trigonal Ba3Zr2HfO9 (barium zirconium hafnium oxide) (P-3m1, #164) by rSCAN -> unit cell volume (Z = 1) 220.1 Å³
hexagonal Mo-Pt compound Mo3Pt2 (P63/mmc, #194) by SevenNet-0 (machine-learned potential) -> unit cell volume (10 atoms) 184.6 Å³
tetragonal Na2LiNiO3 (sodium lithium nickel oxide) (P42/mnm, #136) by PBE+U -> conventional cell volume 352.2 Å³, number of atoms in the cell 28, volume per atom 12.58 Å³
PtCo3Al4 (P4/mmm) by r2SCAN meta-GGA -> unit-cell volume 96.27 Å³, number of formula units Z 1
NiAu2Pb6 (P-62m) by r2SCAN meta-GGA -> unit cell volume (9 atoms) 222.5 Å³
tetragonal Cr-Rh compound CrRh2 (I4/mmm, #139) by TM -> unit cell volume 77.69 Å³, number of formula units Z 2, volume per atom 12.95 Å³
La24YIn7O48 (Cm) by r²SCANh -> cell volume 2626 Å³, number of formula units Z 2, volume per atom 16.41 Å³
rhombohedral Pb2ZnSnTe4 (lead zinc tin telluride) (R3m, #160) by r2SCAN meta-GGA -> unit cell volume (hexagonal axes, Z = 3) 793.5 Å³
CaPb2SnTe4 (P2/m) by WC -> unit cell volume 259.3 Å³, number of formula units Z 1, volume per atom 32.42 Å³
monoclinic Pt2SeTe3 (C2/m, #12) by rev-vdW-DF2 -> volume of the conventional unit cell (24 atoms) 594.2 Å³
tetragonal Cu8WMo3Te16 (copper tungsten molybdenum telluride) (P-4m2, #115) by r²SCAN+rVV10 -> volume of the unit cell (28 atoms) 773.4 Å³
monoclinic Ca4As2ClI (C2/m, #12) by GGA-PBEsol (remark: doubtful: it relaxed to a cell whose proportions differ from the given one's by over 8%) -> unit cell volume 443.7 Å³, number of formula units Z 2